DFT results

## Cd3SSeTe (space group No. 44)
PET-OMat-S (machine-learned potential) results
unit-cell volume: 367.2 Å³
number of formula units Z: 2
volume per atom: 30.60 Å³

## Ta5Ga6 (space group No. 65)
PET-OMat-S (machine-learned potential) results
unit-cell volume (22 atoms): 364.2 Å³

## ZnPbTi4N2 (space group No. 187)
CHGNet 0.3.0 (machine-learned potential) results
unit-cell volume (Z = 1): 115.3 Å³
volume per atom: 14.41 Å³

## BaBF5 (space group No. 31)
PBEsol results
unit-cell volume (14 atoms): 187.0 Å³
volume per atom: 13.36 Å³

## SrMgAgBi (space group No. 216)
LDA results
unit-cell volume: 404.1 Å³
number of formula units Z: 4

## Na2SeO (space group No. 186)
PBEsol results
unit-cell volume: 149.9 Å³
number of formula units Z: 2

## orthorhombic NaBF4
r2SCAN results
unit-cell volume: 278.6 Å³
number of atoms in the cell: 24

## BaSr3Mn4O12 (space group No. 229)
r2SCAN+U results
unit-cell volume: 448.0 Å³
number of atoms in the cell: 40